Calculated properties

At the r2SCAN+rVV10 level, ordered SnI₀.₅Cl₁.₅ in C2/m shows an energy above hull of 61 meV/atom, a cohesive energy of 3.05 eV/atom, a density of 3.93 g/cm³ and a formation energy with spin-orbit coupling of -0.980 eV/atom. According to r2SCAN+rVV10, C5H6N2 in P212121 has a nearest neighbours (H–N) of 1.01 Å, a nearest neighbours (C–H) of 1.08 Å and a nearest neighbours (C–N) of 1.34 Å.